formula, space group, method, remark, K/μ, speed of sound (longitudinal) [km s⁻¹], shear sound velocity [km s⁻¹], mean sound velocity v_m [km s⁻¹], θ_Debye [K], theoretical minimum κ_L [W m⁻¹ K⁻¹]
Y8Se, "P-62m, #189", r²SCAN, "metallic, and in good metals electrons carry most of the heat", 1.74, 4.10, 2.34, 2.60, 246, 0.49